First-principles data

NaHClBr (space group Cm), +0.75% biaxial strain in the (100) plane by GGA-PBEsol -> static permittivity 8
layered perovskite Ta2SrK2O7, at 12 GPa by r²SCAN (remark: doubtful: two programs disagree under PBEsol) -> static permittivity 26
GeMoO4 (space group I41md) by r²SCAN+U and HSE06 -> static permittivity 18
Tl2TiF6 (space group P-3m1) by r²SCAN -> static permittivity 24
SnAu2BaSeS3 (space group P1) by r²SCAN and r²SCAN+rVV10 -> static permittivity 12
SnAlNaTe2Se2 (space group C2) by GGA-PBEsol -> static permittivity 10
wolframite-type WNiO4 by HSE06+D3 (remark: D3 may have made this false) -> static permittivity 14; vs experiment: static permittivity = 19.7 (298 K, eps33, at 5-500 kHz)
Cs2KBa2W2O12As (space group P-1) by r²SCAN0 -> static permittivity 8